First-principles data

Q: What does r2SCAN give for MnFe2 [I4/mmm]?
A: The log moment slope with log volume is 0.91 and the hydrostatic bulk modulus is 113 GPa.

Q: What does r2SCAN give for Nb2Co3Rh3 [Pmmm]?
A: The log moment slope with log volume is 1.64 and the hydrostatic bulk modulus is 214 GPa.

Task: estimate the r2SCAN result for VCoGe [Pnma].
Answer: log moment slope with log volume 2.54 and hydrostatic bulk modulus 161 GPa

Task: estimate the r2SCAN result for Hf2Ti3In3 [Immm].
Answer: log moment slope with log volume 1.63 and hydrostatic bulk modulus 102 GPa

Task: estimate the r2SCAN result for ZrFeGe2 [P4/nmm].
Answer: log moment slope with log volume 0.57 and hydrostatic bulk modulus 125 GPa

Q: What does r2SCAN give for MnNiCuAl [F-43m]?
A: The log moment slope with log volume is 0.46 and the hydrostatic bulk modulus is 147 GPa.

Q: What does r2SCAN give for Zr2PdAl3 [R-3m]?
A: The log moment slope with log volume is 0.90 and the hydrostatic bulk modulus is 132 GPa.

Task: estimate the r2SCAN result for Fe5Pt4Au [P4/mmm].
Answer: log moment slope with log volume 0.41 and hydrostatic bulk modulus 202 GPa

Task: estimate the r2SCAN result for Sc2CoIrGa4 [Amm2].
Answer: log moment slope with log volume 5.94

Q: What does r2SCAN give for BiCu3O4 [Pm-3n]?
A: The log moment slope with log volume is 0.36 and the hydrostatic bulk modulus is 169 GPa.

Task: estimate the r2SCAN+U result for BaLa2Mn2O7 [I4/mmm].
Answer: log moment slope with log volume 0.31 and hydrostatic bulk modulus 153 GPa

Task: estimate the r2SCAN result for NbNi3Pt4 [I4/mmm].
Answer: log moment slope with log volume 2.32 and hydrostatic bulk modulus 233 GPa

Task: estimate the r2SCAN result for Sc6In2O [Fm-3m].
Answer: log moment slope with log volume 0.30 and hydrostatic bulk modulus 82.1 GPa

Task: estimate the r2SCAN result for Co4IrS8 [C2/m].
Answer: log moment slope with log volume 0.49 and hydrostatic bulk modulus 96.5 GPa

Q: What does r2SCAN+rVV10 give for yttrium hypocarbide electride [R-3m]?
A: The log moment slope with log volume is 0.44 and the hydrostatic bulk modulus is 65.0 GPa.

Task: estimate the r2SCAN+U result for MgFe2AsO4 [C2/c].
Answer: log moment slope with log volume 0.08 and hydrostatic bulk modulus 123 GPa

Q: What does r2SCAN give for Hf2Co2Al [Immm]?
A: The log moment slope with log volume is 15.2 and the hydrostatic bulk modulus is 156 GPa.

Q: What does r2SCAN+U give for Mn2Rh2O7 [Fd-3m]?
A: The log moment slope with log volume is 0.71 and the hydrostatic bulk modulus is 166 GPa.

Q: What does r2SCAN give for MnGa [C2/m]?
A: The log moment slope with log volume is 0.76 and the hydrostatic bulk modulus is 91.8 GPa.

Task: estimate the r2SCAN+U result for Sr3Cr2O6 [I4/mmm].
Answer: log moment slope with log volume 0.11 and hydrostatic bulk modulus 125 GPa

Q: What does r2SCAN give for Co2ZnAl3 [P4/mmm]?
A: The log moment slope with log volume is 1.43 and the hydrostatic bulk modulus is 139 GPa.

Q: What does r2SCAN give for V3Ir4Zn [P4/mmm]?
A: The log moment slope with log volume is 3.86 and the hydrostatic bulk modulus is 253 GPa.

Task: estimate the r2SCAN result for VFeAs2 [Pmn21].
Answer: log moment slope with log volume 0.83 and hydrostatic bulk modulus 122 GPa

Q: What does r2SCAN give for Sc2TaCo3 [Cmmm]?
A: The log moment slope with log volume is 1.48 and the hydrostatic bulk modulus is 136 GPa.